Simulation summary

Compound	Space group	Functional	Result
hexagonal Ti2Pb2C	P63/mmc	GGA-PBE	mass density 8.86 g/cm^3; signed distance to the hull of all other phases (positive above) 110 meV per atom; E_coh per atom 5.22 eV/atom; density of states at the Fermi energy 0.96 per eV per atom
tetragonal BaRh2P2	I4/mmm	r²SCAN	solar-weighted absorptance of a planar surface 53 %; plasmonic figure of merit −ε′/ε″ at 532 nm 0.00; reflectance (532 nm) 35 %; daylight transmittance at a film thickness of 10 nm 42 %